DFT results

CmSb3O9 (space group Cmcm); r2SCAN shifted to the HSE06 gap; zero-frequency electronic refractive index 1.94; clamped-ion dielectric permittivity ε(∞) 3.78; refractive index at a wavelength of 589 nm 1.98; birefringence in the long-wavelength limit 0.085; Δn(589 nm) 0.088; Abbe number Vd 35
Eu2Si5N8 (space group Pmn21); DFT (r2SCAN); Eu 5d electron count per atom (filled states) 0.9; normalized first moment of the occupied Eu 5d projected density of states about the VBM -4.66 eV; Eu 4f electron count per atom (filled states) 6.9; normalized first moment of the occupied Eu 4f projected density of states about the VBM -0.21 eV; Si 3p electron count per atom (filled states) 1.1; normalized first moment of the occupied Si 3p projected density of states about the VBM -7.62 eV
trigonal Ca4Ta2O9 (space group P-3c1), T/K = 600; DFT (r2SCAN); lattice thermal conductivity along the a axis 2.6 W m-1 K-1; b-direction phonon thermal conductivity kph 2.6 W m-1 K-1; c-axis lattice thermal conductivity 2.7 W m-1 K-1
beta-copper pyroarsenate, +1.6% strain along the [001] axis, no transverse cell relaxation; DFT (r2SCAN); mean NN distance 1.732 Å; shortest Cu nearest-neighbour distance 1.923 Å; longest Cu bond length in the first coordination shell 1.991 Å
PtSb in contact with SiGe(110); r2SCAN with HSE06 band edges (remark: this method failed its lab check); n-SBH 0.83 eV; p-SBH 0.21 eV
monoclinic Y4N2BrCl5 (space group Cm); PET-OMAD-S (machine-learned potential); enthalpy of formation -2.2 eV atom⁻¹
trigonal W2MoSiC4 (11-20) (space group P3m1), 6.2-Å-thick slab; DFT (r2SCAN) (remark: doubtful: the cells may differ in a second way, such as a distortion that only some of them made, so their differences needn't come from the stated change); electron work function 4.6 eV
monoclinic BaSn2Bi (space group Cm); r2SCAN+rVV10; ratio of the second-largest to the largest principal plasma energy 0.71; solar-weighted absorptance of a planar surface 34 %; visible light transmittance of a film 200 nm thick 0.00 %; −ε′/ε″ (555 nm) 0.36; optical reflectance for 555 nm light 61 %; reflectivity difference ΔR between polarisations at λ = 555 nm 19 points
orthorhombic Cu3VSe2Te2 (space group Cmm2), neutral Cu on the Te site, 32 atoms per supercell; DFT (r2SCAN); net spin magnetisation per cell 1 μB; maximum local spin moment 0.947 μB
monoclinic KFe(CO3)(PO4) (space group P2_1); r2SCAN+U; minimum C–O interatomic distance 1.24 Å; minimum P–O interatomic distance 1.53 Å; minimum Fe–O interatomic distance 1.90 Å; minimum K–O interatomic distance 2.66 Å
RaNbO3 (space group Pm-3m); DFT (r2SCAN); average volume per atom 14 Å³/atom
monoclinic BiPS2I2 (space group Pm); r2SCAN+D3(BJ); lowest Γ-point phonon frequency excluding acoustic modes (imaginary reported as negative) -246.1 cm^-1
CsNpCl6 (space group R-3m); r2SCAN+rVV10; modulus of the Np atomic spin moment with SO coupling 1.98 μB
Li3Sb(110) (Fm-3m) with an YPt2(110) (Fd-3m) overlayer, coincidence cell 3; r2SCAN+rVV10 (remark: this method failed a lab check: work of separation); ideal work of separation (W_sep) 1.81 J/m2
cubic Ti3W (310) (space group Fm-3m); DFT (r2SCAN); surface energy σ 2.1 J/m2
YPt2Ga2 (space group I4/mmm); DFT (r2SCAN); volume-normalised absorption cross-section of a small spherical particle in water over 400–700 nm 26 μm²/μm³; volume-normalised absorption cross-section of a small spherical particle in water over 700–1350 nm 3.7 μm²/μm³
SrYAgSn (space group F-43m); DFT (r2SCAN); Sr 4d PDOS at EF (states/eV/Sr atom) 0.49; Y 4d PDOS at EF (states/eV/Y atom) 0.76; Ag 4d PDOS at EF (states/eV/Ag atom) 0.020; Sn 5s PDOS at EF (states/eV/Sn atom) 0.014; Sn 5p PDOS at EF (states/eV/Sn atom) 0.089
trigonal SrPtWO6 (space group P312); DFT (r2SCAN); average LO phonon energy 51 meV
monoclinic Mg2GeSn3O6 (space group Cm), fixed Mg2CdSn3O6 cell; PBEsol+D3; calculated bandgap energy 0.9 eV
orthorhombic Ni4IrZn3 (space group Pmma); DFT (r2SCAN); plasma frequency ωp 2.45 eV; Fermi-surface rms average of vF 1.92 ×10⁵ m/s; electrical resistivity times electron MFP 17.9 ×10⁻¹⁶ Ω m²; minimum plasma frequency 1.76 eV; ħω_p (max) 3.29 eV; product of resistivity and electron mean free path along the most favourable axis 10.3 ×10⁻¹⁶ Ω m²
orthorhombic FeBrCl (space group Cmc2_1); r2SCAN+U+rVV10 shifted to the HSE06 gap; zero-frequency electronic refractive index 1.97; clamped-ion dielectric permittivity ε(∞) 3.87; refractive index at a wavelength of 589 nm 2.02; birefringence in the long-wavelength limit 0.092; Δn(589 nm) 0.110; Abbe number Vd 23
orthorhombic calcium manganite (space group Pnma); r2SCAN+U; minimum Mn–O interatomic distance 1.90 Å; minimum Ca–O interatomic distance 2.31 Å
Li4Co3OF11 (space group P1); r2SCAN+U; valence band edge splitting ΔEv between spin channels 0.08 eV; CBM offset between the two spin channels 0.59 eV
monoclinic europium(II) iodide (space group P2_1/c); r2SCAN+rVV10; minimum Eu–I interatomic distance 3.24 Å
amorphous B60C10N30 (ρ = 2.279 g/cm³); r2SCAN+rVV10 (remark: a learned potential made the glass); P -1.8 GPa
monoclinic HfTi2Ni2Pd2As4 (space group Pm); DFT (r2SCAN); Hf 5d PDOS at EF (states/eV/Hf atom) 0.16; Ti 3d PDOS at EF (states/eV/Ti atom) 0.38; Ni 3d PDOS at EF (states/eV/Ni atom) 0.16; Pd 4d PDOS at EF (states/eV/Pd atom) 0.069; As 4s PDOS at EF (states/eV/As atom) 0.004; As 4p PDOS at EF (states/eV/As atom) 0.064
orthorhombic La3SbN2 (010) (space group Pmmn), outermost layer N, subsurface La and, on the other side, outermost layer LaSb, subsurface N; DFT (r2SCAN); average surface formation energy 0.72 J/m2; average tensile surface stress (τ11 + τ22)/2 1.2 N/m
orthorhombic CsNa2Gd2(BO3)(PO4)2 (space group Cmcm); DFT (r2SCAN); B 2p electron count per atom (filled states) 1.0; normalized first moment of the occupied B 2p projected density of states about the VBM -3.85 eV; P 3p electron count per atom (filled states) 1.0; normalized first moment of the occupied P 3p projected density of states about the VBM -4.69 eV; O 2p electron count per atom (filled states) 5.0; normalized first moment of the occupied O 2p projected density of states about the VBM -2.31 eV
Na3Ag5F8 (space group R-3m); DFT (r2SCAN); electron band mass 0.52 m0
tetragonal La8Si5Bi (space group I-4); DFT (r2SCAN); total magnetic moment per atom 0.0 Bohr magnetons per atom
hexagonal LaPd6Si4 (space group P-6m2); DFT (r2SCAN); superconducting gap Δ 0.022 meV; London penetration depth λL 63 nm; superconducting coherence length 3200 nm; renormalized Sommerfeld coefficient γ0(1 + λep) 13 mJ/(K² mol of formula units); DOS at EF summed over both spin channels 0.38 per eV per atom; plasma frequency ωp 3.7 eV
Ca4Al3GaAs4O4 (space group P1); DFT (r2SCAN); lowest Γ-point phonon frequency excluding acoustic modes (imaginary reported as negative) 46.27 cm^-1; one-third of the trace of the high-frequency dielectric tensor 6.175; n_avg (long-wavelength limit, mean over directions) 2.485